First-principles data

Calculations on Ge3N2O3 [Cmcm] with MACE-MPA-0+D3(BJ) (machine-learned potential) yield a unit-cell volume (32 atoms) of 349.3 Å³ and a volume per atom of 10.92 Å³.
Calculations on ScNi [Pm-3m] with revPBE+D3 yield a unit-cell volume of 30.02 Å³ and a number of formula units Z of 1.
Calculations on BaAuSi [P-6m2] with DFT (PBEsol) yield a cell volume V of 78.81 Å³ and a number of formula units Z of 1.
With r2SCAN meta-GGA, we obtain for Ti2AlN [P63/mmc] a cell volume (8 atoms) of 104.5 Å³.
With r2SCAN meta-GGA, we obtain for CuTaO3 [R-3c] a unit cell volume (hexagonal axes, Z = 6) of 330.0 Å³.
With r2SCAN meta-GGA, we obtain for CuNi [P-6m2] a unit-cell volume of 21.80 Å³ and a number of atoms in the cell of 2.
With r2SCAN+D3, we obtain for In2Te3 [Imm2] a conventional cell volume (Z = 2) of 362.1 Å³ and a volume per atom of 36.21 Å³.
Calculations on N-phase NaNbO3 with PET-OMAD-S (machine-learned potential) yield a cell volume (hexagonal axes) of 359.5 Å³ and a number of formula units Z of 6.
Calculations on HoN [Fm-3m] with BEEF-vdW yield a unit cell volume (Z = 4) of 116.7 Å³.
With r2SCAN meta-GGA, we obtain for Mg4CoIr6P6 [Im-3m] a unit cell volume (Z = 2) of 494.0 Å³.
With rev-vdW-DF2, we obtain for NaCaAs [P4/nmm] a cell volume V of 146.2 Å³ and a number of atoms in the cell of 6.
Calculations on Sc3Ni3GeAs2 [P-62m] with r2SCAN meta-GGA yield a volume of the unit cell of 136.2 Å³ and a number of atoms in the cell of 9.
With DFT (PBEsol), we obtain for YbSb2O4I [P4/mmm] a unit cell volume of 128.8 Å³, a number of formula units Z of 1 and a volume per atom of 16.09 Å³.
Calculations on AgCuSnTe3 [P21/m] with r2SCAN+rVV10 yield a conventional cell volume (Z = 2) of 312.5 Å³.
Calculations on LiCa5Cd5Sn [Imm2] with DFT (PBEsol) yield a unit cell volume (24 atoms) of 609.2 Å³.
With DFT (PBEsol), we obtain for Hg2SSe [P3m1] a unit cell volume of 326.9 Å³ and a number of formula units Z of 3.
Calculations on MgSc2Te4 [R-3m] with r2SCAN+D3(BJ) yield a unit-cell volume (hexagonal axes) of 603.9 Å³ and a number of atoms in the cell of 21.
With r2SCAN+U, we obtain for KMnP3O9 [P-6c2] a unit-cell volume (28 atoms) of 390.9 Å³.
With DFT (PBE), we obtain for HfTaNbN3 [Cm] a volume of the unit cell of 264.7 Å³ and a number of formula units Z of 4.
With r2SCAN+rVV10, we obtain for Ba2AgUS5 [Cmc21] a cell volume (36 atoms) of 942.8 Å³.
With PET-OMat-S (machine-learned potential), we obtain for MgTaF6 [Fm-3m] a cell volume of 512.7 Å³, a number of formula units Z of 4 and a volume per atom of 16.02 Å³.
With r2SCAN+rVV10, we obtain for PtBi5 [Cm] a unit cell volume of 353.3 Å³, a number of formula units Z of 2 and a volume per atom of 29.44 Å³.
Calculations on Cu3S2Se [R3m] with N12 yield a volume of the unit cell (hexagonal axes) of 322.4 Å³, a number of formula units Z of 3 and a volume per atom of 17.91 Å³.
Calculations on Be2PbZnTe4 [P3m1] with HISS+SOC yield a unit cell volume of 229.2 Å³ and a number of formula units Z of 1.